Simulation summary

Compound; Space group; Functional; Unit cell volume [Å³]; Number of atoms in the cell
SnAl2Ti5; Fmmm; r2SCAN; 1118; 64